DFT results

| Crystal | Symmetry | Case | Functional | Result |
|---|---|---|---|---|
| orthorhombic SrSbO2Cl | Cmcm | at 300 K | r2SCAN | lattice thermal conductivity (a) 3.5 W/(m K); lattice thermal conductivity (b) 1.7 W/(m K); lattice thermal conductivity (c) 8.7 W/(m K) |
| orthorhombic Ba6Mg7F26 | Immm | at 300 K | r2SCAN | lattice thermal conductivity 1.1 W/(m K); isotopically pure lattice thermal conductivity 1.1 W/(m K); lattice thermal conductivity in 100 nm grains 1.1 W/(m K); lattice thermal diffusivity 0.43 mm²/s; isochoric heat capacity 2.61 MJ/(m³ K); heat capacity weighted anharmonic linewidth percent of frequency 6.5 |
| tetragonal PdSO4 | P42/m | at 600 K | r2SCAN | lattice thermal conductivity (a) 6.0 W/(m K); lattice thermal conductivity (b) 6.0 W/(m K); lattice thermal conductivity (c) 6.8 W/(m K) |
| orthorhombic Ba3SiS5 | Pnma | at 300 K | r2SCAN+rVV10 | lattice thermal conductivity (a) 1.1 W/(m K); lattice thermal conductivity (b) 1.2 W/(m K); lattice thermal conductivity (c) 1.2 W/(m K) |